Within DFT-PBE, Mn3PtPdNi (space group Pmm2) (remark: not the ground state) is found to have a unit cell volume of 85.85 Å³ and a number of atoms in the cell of 6.
Within DFT (LDA), antifluorite Li2O is found to have a unit cell volume of 93.80 Å³ and a number of atoms in the cell of 12.
Within DFT-PBE, NbReNi2B2 (space group Pmn21) is found to have a unit cell volume (12 atoms) of 126.7 Å³.
NaLiTa2O6 (space group R3) was studied in DFT-r2SCAN, where its unit cell volume (hexagonal axes) equals 339.3 Å³, its number of atoms in the cell equals 30 and its volume per atom equals 11.31 Å³.
Within r2SCAN+rVV10, NaZnBi (space group F-43m) is found to have a unit cell volume of 295.1 Å³ and a number of atoms in the cell of 12.
Within DFT-r2SCAN, Sr2HfSnO6 (space group I4/m) is found to have a unit cell volume (20 atoms) of 269.0 Å³.
Within r2SCAN+rVV10, Ir8Cu (space group I4/mmm) is found to have a unit cell volume (18 atoms) of 250.1 Å³.
Within SevenNet-0 (machine-learned potential), TmPtSb (space group F-43m) is found to have a unit cell volume (12 atoms) of 282.7 Å³.
Ba4SbCl5 (space group Immm) was studied in PET-OMat-S (machine-learned potential), where its unit cell volume (Z = 2) equals 786.2 Å³.
Within DFT-r2SCAN, CaEuH2Br2 (space group P4mm) is found to have a unit cell volume of 122.1 Å³ and a number of atoms in the cell of 6.
Within DFT-PBEsol, Ag2TaNbO6 (space group Amm2) is found to have a unit cell volume (20 atoms) of 333.9 Å³.
Within DFT-HSE06, Lu4P3Bi (space group Pm-3m) is found to have a unit cell volume of 188.9 Å³ and a number of atoms in the cell of 8.